DFT results

r2SCAN meta-GGA gives Sr₂PaNpO₈ (space group P2/m, #10) an energy above hull of 105 meV/atom, a cohesive energy of 6.35 eV/atom, a density of 7.55 g/cm³ and a formation energy with spin-orbit coupling of -3.291 eV/atom.
r²SCAN+rVV10 predicts that CsAt2F (space group P4/mmm) has an energy above hull of 30 meV/atom, a density of 6.03 g/cm³ and a formation energy with spin-orbit coupling of -1.401 eV/atom.
r²SCAN+rVV10 predicts that Ag₆BrCl₅ (space group P3m1, #156) has an energy above hull of 81 meV/atom, a cohesive energy of 2.81 eV/atom and a density of 5.05 g/cm³.
r²SCAN+rVV10 gives C₁₅H₁₅Cl₅Cu₅N₃S₃ (space group Cm, #8) an energy above hull of 190 meV/atom, a cohesive energy of 4.58 eV/atom and a density of 2.49 g/cm³.
r2SCAN meta-GGA predicts that K₃ReF₈ (space group P6₃mc, #186) has an energy above hull of 13 meV/atom, a cohesive energy of 4.21 eV/atom, a density of 4.10 g/cm³ and a formation energy with spin-orbit coupling of -2.779 eV/atom.
r²SCAN+rVV10 predicts that Cs₂CuAuCl₆ (space group I4/mmm, #139) has an energy above hull of 0.0 meV/atom, a cohesive energy of 3.15 eV/atom, a density of 4.55 g/cm³ and a formation energy with spin-orbit coupling of -1.411 eV/atom.
r²SCAN+rVV10 predicts that BaCaBiI (space group R3̄m, #166) has an energy above hull of 34 meV/atom, a cohesive energy of 3.57 eV/atom, a density of 4.97 g/cm³ and a formation energy with spin-orbit coupling of -1.442 eV/atom.
r²SCAN+rVV10 predicts that C₁₀H₁₂IN₃ (space group P1̄, #2) has an energy above hull of 257 meV/atom, a cohesive energy of 4.65 eV/atom, a density of 1.82 g/cm³ and a formation energy with spin-orbit coupling of 0.005 eV/atom.
r²SCAN+U predicts that RbMnNpO₆ (space group P312, #149) has an energy above hull of 125 meV/atom and a density of 5.23 g/cm³.
r²SCAN+U gives Li₂Mn₂CrO₆ (space group P2₁, #4) an energy above hull of 73 meV/atom and a density of 4.13 g/cm³.
r²SCAN+rVV10 predicts that CsAg₂InBr₆ (space group R3, #146) has an energy above hull of 71 meV/atom, a cohesive energy of 2.82 eV/atom and a density of 5.08 g/cm³.
r²SCAN+rVV10 predicts that Ra2SbCl (space group R-3m) has an energy above hull of 39 meV/atom, a cohesive energy of 3.68 eV/atom, a density of 5.99 g/cm³ and a formation energy with spin-orbit coupling of -1.815 eV/atom.
r2SCAN meta-GGA predicts that Ta₂TeO₈ (space group C2/m, #12) has an energy above hull of 89 meV/atom, a cohesive energy of 5.94 eV/atom, a density of 6.38 g/cm³ and a formation energy with spin-orbit coupling of -2.207 eV/atom.
r2SCAN meta-GGA predicts that AgSbF₄ (space group I4₁md, #109) has an energy above hull of 102 meV/atom, a cohesive energy of 3.48 eV/atom, a density of 4.58 g/cm³ and a formation energy with spin-orbit coupling of -1.980 eV/atom.
r²SCAN+rVV10 gives Cu₂ZnSI₂ (space group Cmc2₁, #36) an energy above hull of 45 meV/atom, a cohesive energy of 3.06 eV/atom, a density of 5.48 g/cm³ and a formation energy with spin-orbit coupling of -0.398 eV/atom.
r²SCAN+rVV10 predicts that K₂GaI₅ (space group I4mm, #107) has an energy above hull of 130 meV/atom, a cohesive energy of 2.54 eV/atom, a density of 3.78 g/cm³ and a formation energy with spin-orbit coupling of -1.016 eV/atom.
r2SCAN meta-GGA gives KNa3H4 (space group I4/mmm) an energy above hull of 42 meV/atom, a cohesive energy of 1.93 eV/atom and a density of 1.44 g/cm³.
r²SCAN+rVV10 gives C₉H₉N₃O₆ (space group P1̄, #2) an energy above hull of 393 meV/atom, a cohesive energy of 4.82 eV/atom and a density of 1.68 g/cm³.
r²SCAN+U predicts that In₃CrO₆ (space group R3̄, #148) has an energy above hull of 13 meV/atom and a density of 6.68 g/cm³.
r2SCAN meta-GGA predicts that ZnS (space group P3m1, #156) has an energy above hull of 0.0 meV/atom, a cohesive energy of 3.19 eV/atom and a density of 4.13 g/cm³. Experiment gives ZnS (phase not stated) a cohesive energy of 602 kJ/mol (heats of formation) and a density of 3.98 g/cm³ (298 K).
r²SCAN+rVV10 gives Fr2VSeS2 (space group C2/m) an energy above hull of 4 meV/atom, a density of 4.99 g/cm³ and a formation energy with spin-orbit coupling of -1.347 eV/atom.
r²SCAN+U predicts that MgTi₈O₁₆ (space group P1, #1) has an energy above hull of 57 meV/atom and a density of 3.99 g/cm³.
r²SCAN+rVV10 predicts that Ba₂Ca₃Sb₄ (space group P2₁/c, #14) has an energy above hull of 0.0 meV/atom, a cohesive energy of 3.74 eV/atom, a density of 4.82 g/cm³ and a formation energy with spin-orbit coupling of -1.269 eV/atom.
r2SCAN meta-GGA gives Li₂SnSiS₄ (space group Cm, #8) an energy above hull of 13 meV/atom, a cohesive energy of 3.88 eV/atom, a density of 2.85 g/cm³ and a formation energy with spin-orbit coupling of -1.011 eV/atom.